Calculated properties

r2SCAN+rVV10 run on cubic Tl2ReBr6 in Fm-3m finished: unit cell volume = 1073 Å³, number of atoms in the cell = 36
PBE run on rhombohedral IrCo in R-3m (remark: not the ground state) finished: unit cell volume (hexagonal axes, 6 atoms) = 77.60 Å³
r²SCAN run on monoclinic Li4Sr3Si2N6 in C2/m finished: unit cell volume (Z = 2) = 365.4 Å³
HSE06 run on orthorhombic RuCu3Al4 in Cmmm finished: unit cell volume = 210.5 Å³, number of formula units Z = 2
r2SCAN+rVV10 run on Ir3Ni in P4/mmm finished: unit cell volume = 52.73 Å³, number of atoms in the cell = 4, volume per atom = 13.18 Å³
r²SCAN run on YNi2 in Fd-3m finished: unit cell volume = 361.2 Å³, number of formula units Z = 8
r2SCAN+SOC run on cubic Zn3IrSn8 in Pm-3m finished: unit cell volume = 287.3 Å³, number of formula units Z = 1
HSE06 run on monoclinic Ba2AuIn3 in Cm finished: unit cell volume (Z = 2) = 375.4 Å³, volume per atom = 31.28 Å³